Computed values

r²SCAN run on LiLuOF2 [#63] finished: mass density = 6.97 g/cm³, cohesive energy of the solid = 5.79 eV per atom
PBE+D3(BJ) run on InGa3SeS3 [#156], under uniaxial strain of -3% in the [0001] direction, other dimensions fixed finished: lowest zone-centre optic mode frequency (negative when imaginary) = 27.08 1/cm
the learned potential PET-OMATPES, at its own relaxed structure and not DFT's run on VFe2BeAs [I4/mmm] finished: volume after relaxation with a machine learning potential = 12.11 Å^3/atom, MLIP formation energy (MLIP-relaxed structures) = -0.208 eV per atom, MLIP energy above competing phases (MLIP-relaxed structures) = 112 meV per atom
r²SCAN, from the optical spectrum run on LiHgZn [Pnma] finished: conduction-electron plasma energy = 6.02 eV
r²SCAN run on Mg3V2Al18 [Fd-3m] finished: mass density = 2.89 g/cm³, decomposition energy ΔE_d (compound minus competing phases) = -33 meV per atom, cohesive energy of the solid = 3.60 eV per atom, electronic DOS g(E_F) = 0.40 per eV per atom
r²SCAN+U run on CrVO3 [#13] finished: mass density = 5.05 g/cm³, decomposition energy ΔE_d (compound minus competing phases) = 6 meV per atom
PBE run on IrCu [#187] finished: ρ × λ (directional average) = 6.670 10⁻¹⁶ Ω m², resistivity–mean free path product in the basal plane = 5.965 10⁻¹⁶ Ω m², ρλ product along [001] = 8.731 10⁻¹⁶ Ω m², Voigt-Reuss-Hill Poisson ratio ν_VRH = 0.339, speed of sound (longitudinal, polycrystalline) = 4.706 km s⁻¹, polycrystalline transverse sound velocity = 2.325 km s⁻¹
PBE run on WReMoS3Se3, two-dimensional crystal finished: mixing energy relative to isostructural WMo2S3Se3 and WRe2S3Se3 sheets = 21.40 meV per atom
r²SCAN+rVV10 run on Sr2Ag [#139] finished: mass density = 4.25 g/cm³, cohesive energy of the solid = 2.49 eV per atom
PBE+U run on wurtzite manganese(II) oxide finished: site magnetic moment (max.) = 4.06 μ_B, spontaneous magnetization = 0.00 T, min(E_non-FM) − E_FM = -114 meV per magnetic atom [expt.: MnO (rock-salt, Fm-3m): ordered moment = 4.7 μB (for Mn)]
PET-OMAD, quasi-harmonic to first order (on a structure that the potential relaxed and DFT didn't) run on TaSbAs [#12] finished: MLIP-predicted CLTE at T = 300 K, averaged over the three axes = 7.8 ppm/K, mean linear thermal expansion coefficient from 300 to 1000 K predicted by a machine-learning potential = 8.0 ppm/K, MLIP-predicted mode-averaged Gruneisen parameter at T = 300 K = 1.38
r²SCAN run on SrIr6Sb4 [P-6m2] finished: mass density = 13.99 g/cm³, decomposition energy ΔE_d (compound minus competing phases) = 198 meV per atom, cohesive energy of the solid = 5.17 eV per atom, electronic DOS g(E_F) = 0.52 per eV per atom
PBEsol+DMFT at 600 K run on manganese(III) hydroxide [#9], double counting: following, kelvin: 600 finished: share of the density of states projected onto magnetic ions at the poorer gap edge in dynamical mean-field theory (0 if there is no gap or a wide band sets it) = 66 %
r²SCAN run on TlGdTe2 [#166] finished: site magnetic moment (max.) = 7.03 μ_B, spontaneous magnetization = 0.00 T, min(E_non-FM) − E_FM = -3 meV per magnetic atom
r²SCAN run on PbHfF6 [#225] finished: net magnetic moment μ = 0.00 μB per atom
PBEsol run on ScZn2Te3H [P-6m2], (11-20) surface, 7.8 Å film finished: computed band gap E_g = 0.69 eV